First-principles data

formula & symmetry & method & result \\
\hline
SnGeSi₄ & I4̄m2, #119 & GFN1-xTB (tight binding) & volume of the unit cell 285.4 Å³; number of formula units Z 2 \\
calcium phosphide (CaP₄) & P2₁/c, #14 & PBEsol & unit-cell volume 226.0 Å³; number of atoms in the cell 10; volume per atom 22.60 Å³ \\
indium orthophosphate (InPO₄) & I4₁/a, #88 & r²SCAN & unit cell volume (24 atoms) 243.6 Å³ \\
thenardite-type disilver sulfate & - & r²SCAN & cell volume (56 atoms) 766.6 Å³ \\
Lu₂BiSbO₈ & C2, #5 & revPBE0+SOC & unit cell volume 300.9 Å³; number of atoms in the cell 24 \\
tantalum bismuth antimonide (Ta₆BiSb) & Pm3̄, #200 & r²SCAN & cell volume V (8 atoms) 149.4 Å³ \\
potassium iron phosphide (KFe₂P₂) & I4/mmm, #139 & r²SCAN+rVV10 & conventional cell volume (10 atoms) 191.0 Å³ \\
Fe3O5 & Ima2 & r²SCAN & unit cell volume (Z = 4) 392.6 Å³ \\